Calculated properties

[r2SCAN] In2Al3P4Sb [Cm]: conventional cell volume = 480.3 Å³, number of formula units Z = 2, volume per atom = 24.01 Å³